HfPd2Zn2 in C2/c | r2SCAN meta-GGA | Im ε_inter at ħω = 0.5 eV: 63 | Im ε_inter at ħω = 0.75 eV: 47 | Im ε_inter at ħω = 1 eV: 32 | Im ε_inter at ħω = 1.25 eV: 30 | Im ε_inter at ħω = 1.5 eV: 28 | Im ε_inter at ħω = 2 eV: 21
Hf2TaSe3Te3 in P3m1, neutral Te interstitial, supercell size: 36 atoms, reference: pure elements | r2SCAN+D3(BJ) (remark: doubtful: a reported test of magnetic order or of stability may not show what is said of it) | energy of formation: 1.8 eV
Y3BiO3 in C2/m, Zr substituting for Y, Wyckoff position 4i (0.13, 0, 0.9), at the chemical potential limit that most favours the defect | r2SCAN with HSE06 band edges (remark: further charges may be stable) | formation energy (EF = Eg/2): 0.73 eV
HoMn6Ge6 in P6/mmm | r2SCAN meta-GGA (remark: 4f moments left out) | maximum atomic magnetic moment μ_max: 2.45 Bohr magnetons | saturation magnetization: 0.00 T | magnitude of the spin polarisation of the Fermi-level density of states: 0.00 % | energetic preference for ferromagnetism over the lowest-lying alternative ordering: -20 meV per magnetic atom